Q: What does RPA@r²SCAN give for H₂TaNbO₆ (R3, no. 146)?
A: The formation energy is -2.00 eV per atom.